Simulation summary

Calculations on MoN4Ru2Ti in P-3m1, #164 (at p = 3 GPa) with BLYP yield a density of states within about 0.2 eV of the Fermi level of 0.823 states/eV per atom. Calculations on FeHfInIr in F-43m, #216 (+2.4% isotropic strain within the (110) plane) with vdW-DF yield a density of states within about 0.2 eV of the Fermi level of 0.353 states/eV per atom, a mean Fermi velocity of 2.149 10⁵ m/s, an energy relative to the unstrained cell of 17.68 meV/atom and a mean in-plane stress, positive in tension of 6.525 GPa. Calculations on NbW3 in Immm with vdW-DF2 yield a density of states within about 0.2 eV of the Fermi level of 0.431 states/eV per atom and an energy relative to the Fm-3m structure of 8.34 meV/atom. With PBEsol+SOC, we obtain for Ca4MgSr in P4/mmm, #123 a density of states within about 0.2 eV of the Fermi level of 1.156 states/eV per atom. With r²SCAN, we obtain for Cu2SY2 in P-6m2, #187 a density of states within about 0.2 eV of the Fermi level of 0.549 states/eV per atom. With HSE06+D3(BJ), we obtain for Hf3Se2 in I4/mmm, #139 (uniaxial strain ∥ [110]: +1.5%) a density of states within about 0.2 eV of the Fermi level of 0.265 states/eV per atom, an energy relative to the unstrained cell of 4.240 meV/atom and a uniaxial stress, positive in tension of 4.462 GPa. Calculations on PdRu3Si3Zr2(010) surface in Amm2, #38 (16.3 Å thin film) with HSE06 yield a density of states within about 0.2 eV of the Fermi level of 0.376 states/eV per atom. Calculations on SSnTe in C2/m, #12 (-1.6% isotropic strain within the (100) plane) with rVV10 yield a density of states within about 0.2 eV of the Fermi level of 0.262 states/eV per atom, an energy relative to the unstrained cell of 3.586 meV/atom and a mean in-plane stress, positive in tension of -1.370 GPa.